Calculated properties

1. hexagonal BaIn2P2 (P63/mmc, hexagonal): r²SCAN+SOC VB spin splitting 0.00 meV, spin-splitting parameter α of the valence band 0.00 eV Å, spin splitting of the conduction band 0.00 meV, CB spin-splitting coefficient α 0.00 eV Å
2. trigonal MgHg4S5 (P3m1, trigonal): r²SCAN+rVV10 valence-band separation E_v1 − E_v2 0.00 eV
3. monoclinic VFe2Pt2 (C2/m, monoclinic): DFT-PBEsol (remark: doubtful) lattice parameter a 8.328 angstrom, lattice parameter b 3.728 angstrom, c-axis length 5.931 angstrom, calculated density 13.97 g/cm^3, mean nearest-neighbor separation 2.610 angstrom, lattice angle β of the conventional cell 134.5 °
4. 4H-AgI (P63mc), sheet, 1 layer: PET-OMat-S+D3(BJ) (machine-learned potential) cleavage energy 0.27 J/m^2
5. monoclinic BiAsSe3 (P21/m, monoclinic): r²SCAN+SOC (remark: The undoped crystal's own electrons and holes change the coefficient by 10 μV/K or more up to 10¹⁹ per cm³ at 600 K and up to 10²⁰ at 900 K, and the second set's often at heavier doping and lower temperature too. Those values hang on the gap, and on giving electrons and holes the same relaxation time. r2SCAN usually makes a gap too narrow. HSE06 gives these bands a gap of 0.67 eV) Seebeck coefficient along the most conductive principal axis at 300 K without doping -362 μV K⁻¹, Seebeck coefficient along the most conductive principal axis at 600 K without doping -96 μV K⁻¹, Seebeck coeff. (intrinsic, 2nd most conductive direction, 300 K) 123 μV K⁻¹, Seebeck coeff. (intrinsic, 2nd most conductive direction, 600 K) 80 μV K⁻¹, Seebeck coeff. (intrinsic, 2nd most conductive direction, 900 K) 28 μV K⁻¹
6. hexagonal KLaAu2Sb2 (P63/mmc, hexagonal): DFT-r2SCAN total magnetic moment per atom 0.00 μ_B/atom
7. AlSb (P42/mnm): GLLB-SC calculated minimum vertical band gap 1.748 eV; vs experimental value: AlSb (zincblende, F-43m): smallest direct gap = 2.3 eV (0 K, at zone centre)
8. I-42m Cu2CdSnS4(001) on P4/nmm WO3(001): r²SCAN+rVV10 with HSE06 band edges E_v(Cu2CdSnS4) - E_v(WO3) 1.49 eV, E_c(Cu2CdSnS4) - E_c(WO3) 0.90 eV